{"formula": "RaGa2", "sg": "P6/mmm", "xc": "DFT (r2SCAN)", "ρλ along the worst axis [×10⁻¹⁶ Ω m²]": 40.3}
{"formula": "rhombohedral Cs4F12Ga2KLi", "sg": "R-3m, no. 166", "xc": "DFT (r2SCAN)", "mean net atomic charge of Cs from Bader analysis [e]": 0.93, "mean net atomic charge of K from Bader analysis [e]": 0.89, "mean net atomic charge of Li from Bader analysis [e]": 0.91, "mean net atomic charge of Ga from Bader analysis [e]": 2.17, "mean net atomic charge of F from Bader analysis [e]": -0.82}
{"formula": "I41md TaAs(103) on P63/mmc Ru(0001)", "xc": "r2SCAN+rVV10", "work of separation [J/m²]": 3.75, "minimum interfacial distance [Å]": 2.39, "CPD [eV]": -0.237}
{"formula": "hexagonal Mo2Ni3Ru3", "sg": "P-6m2, no. 187", "xc": "HSE12s", "electronic DOS in a window of about ±0.2 eV centered on the Fermi energy [states/eV per atom]": 0.459}
{"formula": "orthorhombic InTi6Zn5", "sg": "Immm, no. 71", "xc": "DFT (r2SCAN)", "net magnetization [T]": 0.36, "P(EF) [%]": 9}
{"formula": "monoclinic PtRuSb6", "sg": "C2/m, no. 12", "xc": "r2SCAN+rVV10", "partial DOS of Ru 4d states at EF per eV and Ru atom": 0.003, "partial DOS of Pt 5d states at EF per eV and Pt atom": 0.005, "partial DOS of Sb 5s states at EF per eV and Sb atom": 0.001, "partial DOS of Sb 5p states at EF per eV and Sb atom": 0.001}
{"formula": "W2As3", "sg": "C2/m", "xc": "EV93", "electronic DOS in a window of about ±0.2 eV centered on the Fermi energy [states/eV per atom]": 0.352}
{"formula": "Cs2KZrOH5", "sg": "I4mm", "xc": "G0W0+BSE", "EB of the lowest-lying direct exciton [eV]": 2.068, "lowest optically allowed excitonic transition energy [eV]": 3.776, "index of refraction n at a wavelength of 589 nm accounting for electron-hole attraction": 1.766}
{"formula": "Ga8Ge2O15", "sg": "C2/m", "case": "wavelength: 633, thickness: 10", "xc": "r2SCAN, from the optical spectrum", "intraband plasma energy ħω_p [eV]": 2.42}
{"formula": "rhombohedral GaRhSrZn", "sg": "R3m, no. 160", "xc": "DFT (r2SCAN)", "width of the hyperbolic region [eV]": 0.00, "mean ε2 over 800–2500 nm (interband only, no Drude term)": 27}
{"formula": "orthorhombic HfO2", "sg": "Pca2_1, no. 29", "case": "Zr_Hf–H_i complex", "xc": "PBE0", "pair binding energy (> 0 is attractive) for Zr_Hf^0 + H_i^+ → (Zr_Hf-H_i)^+ [eV]": 0.01, "pair binding energy (> 0 is attractive) for Zr_Hf^0 + H_i^- → (Zr_Hf-H_i)^- [eV]": 0.06}
{"formula": "Mg4Ga5Sn", "sg": "P4/mmm", "xc": "DFT (r2SCAN)", "reflectance (λ = 450 nm) [%]": 85, "reflectance (λ = 550 nm) [%]": 85, "reflectance (λ = 633 nm) [%]": 83, "reflectance (λ = 650 nm) [%]": 84}
{"formula": "BeZnSi2P4", "sg": "I-4", "xc": "DFT (r2SCAN)", "frequency of the strongest IR mode [cm^-1]": 534, "infrared intensity IIR of the strongest IR-active phonon [km/mol]": 1328, "total infrared intensity [km/mol]": 2742, "highest polar LO phonon frequency [cm^-1]": 575}
{"formula": "rhombohedral CeNaSeTe", "sg": "R3m, no. 160", "xc": "r2SCAN+rVV10", "cell volume per atom [Å^3/atom]": 30.3}
{"formula": "monoclinic CaGe4O9", "sg": "C2, no. 5", "case": "Ca_Ge center, Wyckoff 4c, x = 0.22, y = 0.29, z = 0.32", "xc": "hybrid DFT (HSE06)", "(2+/+) CTL above the VBM [eV]": 1.00, "(2+/+) CTL below the CBM [eV]": 4.16, "(+/-) CTL above the VBM [eV]": 1.76, "(+/-) CTL below the CBM [eV]": 3.41, "(-/2-) CTL above the VBM [eV]": 1.91, "(-/2-) CTL below the CBM [eV]": 3.26}
{"formula": "C6H6CuN5", "sg": "Pmmn", "case": "(001) surface, ending in N over 2 C, 2 N (out of N2H2), 2 H (out of N2H2), Cu, C2H4 and 2 N, from the bulk band edges", "xc": "hybrid DFT (HSE06)", "surface electron affinity χ [eV]": 2.03}
{"formula": "C12H19Cl3O3Si2", "sg": "P-1", "xc": "r2SCAN+rVV10", "mean net atomic charge of H from Bader analysis [e]": 0.04, "mean net atomic charge of Si from Bader analysis [e]": 2.94, "mean net atomic charge of C from Bader analysis [e]": -0.07, "mean net atomic charge of O from Bader analysis [e]": -1.17, "mean net atomic charge of Cl from Bader analysis [e]": -0.77}
{"formula": "triclinic C30H24Cl6N4O8Zn2", "sg": "P-1, no. 2", "xc": "r2SCAN+rVV10", "hole mass 7° off [01−1] [m_0]": 23, "hole effective mass at 11° from the a axis [m_0]": 47}
{"formula": "orthorhombic RhTi7", "sg": "Immm, no. 71", "xc": "DFT (r2SCAN)", "free-carrier plasma frequency [eV]": 2.77, "Fermi-surface rms average of vF [×10⁵ m/s]": 2.16, "ρ0 × λ [×10⁻¹⁶ Ω m²]": 15.2, "plasma frequency along the direction where it is lowest [eV]": 2.04, "largest intraband plasma frequency [eV]": 3.53, "ρ × λ (best axis) [×10⁻¹⁶ Ω m²]": 9.87}
{"formula": "CuSbN2", "sg": "I-42d", "xc": "DFT (r2SCAN)", "remark": "metallic, and in good metals electrons carry most of the heat; the lattice part leaves out scattering by electrons, so may be too high", "frequency of the lowest Γ-point optical mode (negative values denote imaginary frequencies) [cm^-1]": 73.82, "orientation-averaged phonon thermal conductivity at 300 K [W/m-K]": 3.606, "in-plane (⊥ c) lattice thermal conductivity at 300 K [W/m-K]": 3.350, "κL,c(300 K) [W/m-K]": 4.118, "average lattice thermal conductivity of the isotopically pure crystal at 300 K [W/m-K]": 3.615}
{"formula": "orthorhombic NbRh2", "sg": "Cmmm, no. 65", "xc": "DFT (r2SCAN)", "second-order elastic constant C11 [GPa]": 362, "second-order elastic constant C12 [GPa]": 193, "second-order elastic constant C13 [GPa]": 210, "second-order elastic constant C22 [GPa]": 380, "second-order elastic constant C23 [GPa]": 180, "second-order elastic constant C33 [GPa]": 403}
{"formula": "Ni2Te", "sg": "Cmcm", "case": "+0.5% biaxial strain in the (010) plane", "xc": "r2SCAN+rVV10", "electronic DOS in a window of about ±0.2 eV centered on the Fermi energy [states/eV per atom]": 1.065, "strain energy [meV atom⁻¹]": 0.284, "avg. in-plane stress (+ = tension) [GPa]": 0.452}
{"formula": "cubic IrSnZr6", "sg": "Pm-3, no. 200", "xc": "DFT (r2SCAN)", "electronic DOS at the Fermi energy [per eV per atom]": 1.23}
{"formula": "monoclinic BiGeTe3", "sg": "C2/m, no. 12", "xc": "r2SCAN+rVV10", "real relative permittivity (n² − k²) at 633 nm": 9.0, "ε″(633 nm)": 49}